Computed values

At the r2SCAN+rVV10 level, Fr4OBr2 [I4/mmm] shows an energy above the convex hull of 77 meV/atom, a theoretical density of 5.69 g/cm^3 and a formation energy with SOC of -1.572 eV/atom.
According to r2SCAN+rVV10, Fm-3m Cu(100) on Pm-3m ScAl3(100), fit 2 has a work of separation per unit area of 3.25 J/m², a minimum interfacial distance of 2.42 Å and a work function of Cu minus that of ScAl<sub>3</sub> of 0.150 eV.
According to r2SCAN, Mg<sub>2</sub>MnTiN<sub>4</sub> [P2/m] has a principal component of the electric field gradient at the manganese site of -1.22 ×10²¹ V/m², an asymmetry parameter of the electric field gradient at Mn of 0.83, a Mn quadrupolar coupling constant C<sub>Q</sub> (absolute value) of 9.74 MHz, a highest Mn NQR frequency of 2.65 MHz, a principal component of the electric field gradient at the titanium site of 0.64 ×10²¹ V/m² and an asymmetry parameter of the electric field gradient at Ti of 0.43.
According to r2SCAN, CrRhNi<sub>2</sub> [F222] (-2.4% biaxial strain in the (001) plane) has a net magnetic moment μ of 0.00 μB per atom.
According to MN15, stannite-type CuZn<sub>2</sub>InS<sub>4</sub> has a calculated electronic band gap of 3.61 eV.
According to r2SCAN+D4, C8O4S2 [Pnnm] has a direction-averaged hole mass m<sub>h</sub> (harmonic mean) of 1.394 m_0.
According to r2SCAN, LiLa<sub>4</sub>Cd<sub>3</sub> [I4/mmm] has an ε<sub>2</sub>^inter(0.5 eV) of 48, an ε<sub>2</sub>^inter(0.75 eV) of 33, an ε<sub>2</sub>^inter(1 eV) of 32, an ε<sub>2</sub>^inter(1.25 eV) of 28, an ε<sub>2</sub>^inter(1.5 eV) of 24 and an ε<sub>2</sub>^inter(2 eV) of 15.
According to r2SCAN, Se substituting for Sb (site 1 of 4) in In3AlAs2Sb2 [Cm] (1 in 8) has a lattice parameter a of 28.77 Å, a b-axis lattice constant of 4.419 Å, a lattice constant c of 7.636 Å, an avg. dopant–NN distance (4 neighbors) of 2.751 Å and a lattice volume change on a per-atom basis of -0.110 %.
According to LAK, Ni<sub>2</sub>HfSi [Pmma] (remark: doubtful: it includes the strain energy of another functional's geometry) has a ΔH<sub>f</sub> of -0.49 eV/atom.
At the r2SCAN level, Ni<sub>4</sub>Pt<sub>5</sub> [C2/m] shows a saturation magnetic polarisation J<sub>s</sub> of 0.54 T and a spin polarization P at the Fermi energy of -70 %.
According to r2SCAN, LaPdIn [P-62m] has a R(450 nm) of 45 %, a R(550 nm) of 54 %, a R(633 nm) of 55 % and a R(650 nm) of 54 %.
According to PBEsol, InGa<sub>2</sub>AlAs<sub>4</sub> [I-42m] has a ΔH<sub>f</sub> of -0.31 eV/atom.